DFT results

Within r²SCAN+rVV10, Na4HgSb2 (R-3m, #166) is found to have a volume of the conventional unit cell (hexagonal axes) of 694.0 Å³ and a number of formula units Z of 3. Within DFT-r2SCAN, FePt5 (Cmmm) is found to have a cell volume of 178.7 Å³ and a number of atoms in the cell of 12. Within DFT-r2SCAN, face-centered cubic potassium is found to have a unit-cell volume (4 atoms) of 307.1 Å³ and a volume per atom of 76.78 Å³. Within DFT-r2SCAN, fluorite-type magnesium fluoride is found to have a volume of the unit cell of 117.9 Å³, a number of formula units Z of 4 and a volume per atom of 9.827 Å³. Within PET-OMat-S (machine-learned potential), Li4Ge4As3P (R3m, #160) is found to have a unit-cell volume (hexagonal axes) of 719.3 Å³ and a number of atoms in the cell of 36. Within DFT-r2SCAN, Mo2Ni11PdZn2 (I4/mmm, #139) is found to have a volume of the conventional unit cell of 371.2 Å³ and a number of atoms in the cell of 32. Within AM05, Tl2HgSiSe4 (I-42m, #121) is found to have a conventional cell volume of 431.9 Å³, a number of atoms in the cell of 16 and a volume per atom of 26.99 Å³. LaRu2In2B (P4/mmm, #123) was studied in DFT-PBEsol, where its unit-cell volume equals 109.6 Å³ and its number of atoms in the cell equals 6. Within DFT-r2SCAN, C15 TiCo2 (remark: doubtful) is found to have a unit cell volume of 298.7 Å³ and a number of formula units Z of 8. Within r²SCAN+rVV10, Ag3Sn5Bi2 (P-3m1, #164) is found to have a unit cell volume (Z = 8) of 2369 Å³ and a volume per atom of 29.61 Å³. Within PBEsol+U, Sr2ZnTeO6 (Fm-3m, #225) is found to have a cell volume V (Z = 4) of 486.3 Å³. Within DFT-r2SCAN, Al4GaN4As (I-4m2, #119) is found to have a unit cell volume (20 atoms) of 249.7 Å³.